Crystal	Space group	Method	Result
CaPdF6	R-3, #148	r2SCAN+rVV10	volume of the unit cell (hexagonal axes, Z = 3) 326.4 Å³
EuNiN	P42/mmc, #131	r²SCAN	volume of the unit cell 93.30 Å³; number of atoms in the cell 6; volume per atom 15.55 Å³
BaCa6Mg3Sn2Si6O24	P-3	r2SCAN+rVV10	volume of the unit cell (42 atoms) 509.9 Å³
Y2Cl3	C2/m, #12	PET-OMat-S+D3(BJ) (machine-learned potential)	volume of the unit cell (20 atoms) 507.5 Å³; volume per atom 25.37 Å³
LiCuS	P42/mmc, #131	PBEsol+D3	volume of the unit cell 81.16 Å³; number of formula units Z 2
BiVO5	C2/c, #15	r2SCAN+U	volume of the unit cell 439.6 Å³; number of formula units Z 4; volume per atom 15.70 Å³
ReNCl4	I4, #79	r2SCAN+rVV10	volume of the unit cell 270.2 Å³; number of atoms in the cell 12; volume per atom 22.52 Å³
NiPd6Cu5	Cmmm, #65	r²SCAN	volume of the unit cell 317.5 Å³; number of atoms in the cell 24
Rb2I2Br3Cl	R3m	PBEsol	volume of the unit cell (hexagonal axes) 854.1 Å³; number of formula units Z 3
V12Mo2SiGe	Fm-3	PET-OMat-S (machine-learned potential)	volume of the unit cell 878.5 Å³; number of formula units Z 4
NbPtPb	P-62m, #189	PBEsol	volume of the unit cell (Z = 3) 167.6 Å³; volume per atom 18.63 Å³
CaF2-type CoSi2	-	r2SCAN+rVV10	volume of the unit cell 149.4 Å³; number of formula units Z 4
ZrFeCo	Imma, #74	r²SCAN	volume of the unit cell 173.4 Å³; number of atoms in the cell 12
Mg5Ni2RuO8	I4/mmm, #139	r²SCAN	volume of the unit cell 298.2 Å³; number of atoms in the cell 32; volume per atom 9.320 Å³
CaZrTeO6	P312	r²SCAN	volume of the unit cell 123.4 Å³; number of atoms in the cell 9; volume per atom 13.71 Å³
Ba2LaAuO6	Fm-3m	r²SCAN	volume of the unit cell 636.4 Å³; number of atoms in the cell 40